formula & space group & case & functional & remark & 600 K Seebeck coefficient when doped to 1e+18 carriers per cubic centimeter [uV/K] & 600 K Seebeck coefficient when doped to 1e+19 carriers per cubic centimeter [uV/K] & 600 K Seebeck coefficient when doped to 1e+20 carriers per cubic centimeter [uV/K] & 600 K Seebeck coefficient when doped to 1e+21 carriers per cubic centimeter [uV/K] \\
\hline
triclinic C$_{6}$H$_{3}$CsN$_{2}$O$_{6}$ & P$\bar{1}$ & hole carriers & HSE06 + SOC & The holes are so heavy that they may hop rather than move in bands, which the calculation assumes & 727 & 529 & 330 & 126 \\